compound	symmetry	case	method	E<sub>vac</sub> − E<sub>VBM</sub> [eV]
RbNa2AuO2	Pnnm	(100) surface, 11.2 Å film	r2SCAN+SOC	3.23
aluminium orthophosphate	Pnma	(010) surface	r²SCAN	8.71
Ba10(PO4)6S	P-3	(0001) surface, ending in Ba over 3 O, from the bulk band edges	HSE	4.28
strontium nickel niobate	P-3m1	(0001) surface, outermost layer half a layer of Ni, subsurface SrO<sub>3</sub>, from the bulk band edges	HSE	5.30
gallium sesquioxide	P-3	(0001) surface	r2SCAN+rVV10	8.72
zinc gallium oxide	Imma	(001) surface, outermost layer half a layer of Ga<sub>2</sub>O<sub>4</sub>, subsurface Ga, from the bulk band edges	HSE	9.50
SnCu<sub>2</sub>BaSeS<sub>3</sub>	P1	(010) surface, outermost layer half a layer of Ba, subsurface Se, from the bulk band edges	HSE	4.12
PdSe<sub>2</sub>O<sub>6</sub>	P2<sub>1</sub>/c	(001) surface, outermost layer half a layer of O, subsurface half a layer of O and Se, from the bulk band edges	r²SCAN	7.44
Sn<sub>3</sub>Sr<sub>14</sub>As<sub>12</sub>	R3	(11-20) surface, outermost layer As, subsurface Sr, from the bulk band edges	r2SCAN+rVV10	3.87
NaOH	P21/m	(11-1) surface, ending in O over NaH, from the bulk band edges	r2SCAN+rVV10	4.10
KNOF<sub>2</sub>	Pnma	(210) surface, outermost layer F, subsurface N, from the bulk band edges	HSE	8.27
BaCaGa4O8	Imm2	(110) surface, ending in half a plane of Ba over GaO, from the bulk band edges	HSE	7.44
FrInO2	I-42d	(110) surface, 15.7 Å film	HSE	5.25
SrCuInSe3	P21/m	(010) surface, 8.1 Å film	HSE12	5.95
ZnBa<sub>2</sub>TeO<sub>6</sub>	Fm-3m	(111) surface	r2SCAN+rVV10	4.76
GeSbTe<sub>3</sub>	R-3	(10-14) surface, outermost layer Te, subsurface Te, Sb and Ge, from the bulk band edges	HSE	4.92